| formula | symmetry | theory | width of the clear window above the lowest plasmon [eV] | width of the hyperbolic range of photon energy [eV] | chroma C* | lightness L* | redness a* | yellowness b* |
|---|---|---|---|---|---|---|---|---|
| Li12Ca2La2Te3 | R-3m | DFT-r2SCAN | 0.00 | 0.00 | 34 | 87 | -7 | 33 |